r²SCAN gives BaCaP4O12 in P21/c an elastic modulus c44 of 22.2 GPa, an elastic modulus c55 of 29.9 GPa, an elastic modulus c66 of 36.4 GPa, an elastic modulus c15 of -0.8 GPa, an elastic modulus c25 of 2.8 GPa and an elastic modulus c35 of -1.6 GPa.
r²SCAN predicts that Al4CdAs4S in R3m, no. 160 has an elastic modulus c11 of 131 GPa, an elastic modulus c12 of 45.6 GPa, an elastic modulus c13 of 38.9 GPa, an elastic modulus c33 of 145 GPa, an elastic modulus c44 of 32.1 GPa and an elastic modulus c14 of -11.3 GPa.
r2SCAN+rVV10 predicts that MnH2C6O4S in C2/c, no. 15 has an elastic modulus c46 of -4.0 GPa.
r²SCAN gives CsMnS3C3N3 in P2_1/c, no. 14 an elastic modulus c46 of 1.1 GPa.
r²SCAN predicts that PtNa2Se2 in Cmc2_1, no. 36 has an elastic modulus c44 of 17.1 GPa, an elastic modulus c55 of 7.3 GPa and an elastic modulus c66 of 11.7 GPa.
r²SCAN gives LaAsS in Pnma, no. 62 an elastic modulus c11 of 137 GPa, an elastic modulus c12 of 35.7 GPa, an elastic modulus c13 of 41.9 GPa, an elastic modulus c22 of 155 GPa, an elastic modulus c23 of 52.1 GPa and an elastic modulus c33 of 134 GPa.
r²SCAN predicts that Nb4SnC2N in P-6m2 has an elastic modulus c11 of 376 GPa, an elastic modulus c12 of 130 GPa, an elastic modulus c13 of 139 GPa, an elastic modulus c33 of 362 GPa and an elastic modulus c44 of 83.8 GPa.
r2SCAN+rVV10 gives Ca[B(OH)4]2 in P-1 an elastic modulus c44 of 22.7 GPa, an elastic modulus c55 of 27.4 GPa, an elastic modulus c66 of 49.2 GPa, an elastic modulus c14 of -3.5 GPa, an elastic modulus c15 of 0.6 GPa and an elastic modulus c16 of 5.9 GPa.
r²SCAN predicts that GaRh6Ni in C2/m, no. 12 has an elastic modulus c44 of 143 GPa, an elastic modulus c55 of 98.3 GPa, an elastic modulus c66 of 144 GPa, an elastic modulus c15 of -31.4 GPa, an elastic modulus c25 of -2.9 GPa and an elastic modulus c35 of 38.0 GPa.
r²SCAN predicts that Y6N3SeS2 in C2/m, no. 12 has an elastic modulus c44 of 102 GPa, an elastic modulus c55 of 76.2 GPa, an elastic modulus c66 of 70.3 GPa, an elastic modulus c15 of 15.5 GPa, an elastic modulus c25 of -5.9 GPa and an elastic modulus c35 of -8.1 GPa.
r2SCAN+rVV10 gives La3RuTe2 in I4/mmm an elastic modulus c11 of 75.6 GPa, an elastic modulus c12 of 53.5 GPa, an elastic modulus c13 of 27.0 GPa, an elastic modulus c33 of 114 GPa, an elastic modulus c44 of 23.3 GPa and an elastic modulus c66 of 46.3 GPa.
r2SCAN+rVV10 gives CaLaTe2 in P4/mmm an elastic modulus c11 of 88.0 GPa, an elastic modulus c12 of 55.0 GPa, an elastic modulus c13 of 13.0 GPa, an elastic modulus c33 of 125 GPa, an elastic modulus c44 of 16.4 GPa and an elastic modulus c66 of 59.4 GPa.
r2SCAN+rVV10 gives C2H10As2N2O4 in C2/c, no. 15 an elastic modulus c46 of -2.5 GPa.
r²SCAN predicts that Sn3Pt2PdLaCa2 in Amm2, no. 38 has an elastic modulus c44 of 43.8 GPa, an elastic modulus c55 of 50.2 GPa and an elastic modulus c66 of 34.8 GPa.
r2SCAN+U gives NiLa2BaO5 in Immm, no. 71 an elastic modulus c11 of 232 GPa, an elastic modulus c12 of 60.6 GPa, an elastic modulus c13 of 95.1 GPa, an elastic modulus c22 of 215 GPa, an elastic modulus c23 of 65.2 GPa and an elastic modulus c33 of 211 GPa.
r2SCAN+rVV10 predicts that C6H6NBr in P2_1/m, no. 11 has an elastic modulus c46 of -0.2 GPa.